First-principles data

barium hafnium zirconium nitride (Ba<sub>2</sub>HfZrN<sub>4</sub>) (space group No. 82) by OFR2 -> unit cell volume 301.5 Å³, number of formula units Z 2, volume per atom 18.84 Å³
ordered Ba<sub>5</sub>In<sub>0.5</sub>Ga<sub>0.5</sub> (space group No. 139) by PBEsol -> unit cell volume 1198 Å³, number of atoms in the cell 24